{"formula": "tetragonal Ti2CuGa", "sg": "#139", "xc": "DFT (PBEsol)", "single-crystal elastic constant C13 [GPa]": 127.0, "single-crystal elastic constant C33 [GPa]": 184.1, "single-crystal elastic constant C44 [GPa]": 110.0, "free-carrier plasma energy averaged over all directions [eV]": 4.908, "basal-plane Drude plasma energy ħω_p [eV]": 5.269, "intraband plasma frequency ω_p (E ∥ c) [eV]": 4.093}
{"formula": "tetragonal Ge3C", "sg": "#115", "xc": "PET-OMAD-S (machine-learned potential)", "single-crystal elastic constant C44 [GPa]": 78.39, "Poisson's ratio (Hill)": 0.265, "calculated Vickers hardness (empirical relation) [GPa]": 8.675, "longitudinal sound velocity v_l (polycrystalline) [km s⁻¹]": 5.626, "transverse acoustic velocity v_T in polycrystalline form [km s⁻¹]": 3.180, "Θ_D (elastic) [K]": 411.1}
{"formula": "LaCoNi4", "sg": "P-6m2", "xc": "DFT (r2SCAN)", "highest magnetic moment on any atom [μB]": 1.77, "μ_0M [T]": 0.42, "spin polarization ratio at the Fermi energy (absolute value) [%]": 63, "min(E_non-FM) − E_FM [meV per magnetic atom]": 21}
{"formula": "rocksalt AgBr", "xc": "an optimally tuned hybrid (PBE-based)", "tuned SR EXX fraction [%]": 36.0, "Wannier function spread (tuning orbital) [Å²]": 1.88}
{"formula": "trigonal B2NP", "sg": "#156", "case": "shear strain of +1.8% between the [11-20] and [1-100] directions", "xc": "GFN1-xTB (tight binding)", "calculated direct gap E_g,dir [eV]": 1.037}
{"formula": "C54 TiSi2", "case": "uniaxially strained by -1.5% along [010]", "xc": "DFT (PBEsol)", "longest Si bond length in the first coordination shell [Å]": 2.760, "average transverse strain [%]": 0.105}
{"formula": "monoclinic Cs2Cr3S4", "sg": "#8", "xc": "DFT (r2SCAN)", "formation energy [eV atom⁻¹]": -1.1}
{"formula": "tetragonal HfZrCSi", "sg": "#123", "xc": "DFT (PBE)", "density of electronic states g(E) within roughly 0.2 eV on either side of the Fermi level [states/eV per atom]": 0.186, "average v_F [10⁵ m/s]": 4.306}
{"formula": "tetragonal TiAs2", "sg": "#140", "xc": "DFT (r2SCAN)", "ρ [g/cm³]": 6.41, "formation energy with respect to competing phases [meV/atom]": 53, "crystal binding energy relative to isolated atoms [eV atom⁻¹]": 4.13, "density of states at the Fermi level [per eV per atom]": 0.17}
{"formula": "CrFeGe3", "sg": "P-4c2", "xc": "DFT (r2SCAN)", "highest magnetic moment on any atom [μB]": 2.29, "μ_0M [T]": 0.32, "spin polarization ratio at the Fermi energy (absolute value) [%]": 52}
{"formula": "AgFeF5", "sg": "C2/m", "xc": "r2SCAN+U", "magnetic moment [Bohr magnetons per atom]": 0.0}
{"formula": "rock-salt RbCl", "sg": "Fm-3m", "xc": "PBE0@PBE", "calculated band-gap energy [eV]": 7.1, "expt.": "band gap = 8.5 eV (rock salt, mostly low-temperature values)"}